Calculated properties

r2SCAN+U predicts that CaMnIrO₆ [P312] has a volume of the unit cell (Z = 1) of 110.2 Å³ and a volume per atom of 12.25 Å³.
rev-vdW-DF2 predicts that BiSbSeTe₂ [R3m] has a volume of the unit cell (hexagonal axes) of 950.1 Å³, a number of atoms in the cell of 30 and a volume per atom of 31.67 Å³.